crystal  symmetry  theory  average linear TEC at T = 1000 K [ppm/°C]
LaNiSn2  Cmcm, No. 63  r2SCAN meta-GGA  12.6